Computed values

Task: estimate the SevenNet-0+D3(BJ) (machine-learned potential) result for ThOHI [R-3m].
Answer: arithmetic mean of the Voigt and Reuss shear moduli 19.92 GPa, polycrystalline Young's modulus (Hill) 52.63 GPa, elastic constant C11 132.9 GPa, elastic constant C12 43.82 GPa, elastic constant C13 18.71 GPa and elastic constant C33 58.65 GPa

Q: What does r2SCAN+rVV10 give for BaAs2 (barium arsenide) [Pc]?
A: The K_0 is 38 GPa.

Task: estimate the r2SCAN meta-GGA result for a chalcopyrite AlGaAs2(110) slab [I-42d] (top layer AlGaAs2, then AlGaAs2, from the bulk band edges).
Answer: surface EA 3.58 eV

Task: estimate the r2SCAN meta-GGA result for CsTlHg2F8 (cesium thallium mercury fluoride) [P2/m].
Answer: energy above the convex hull 62 meV/atom, cohesive energy 2.84 eV per atom, crystal density 6.74 g cm⁻³ and spin-orbit-corrected formation energy per atom -1.932 eV per atom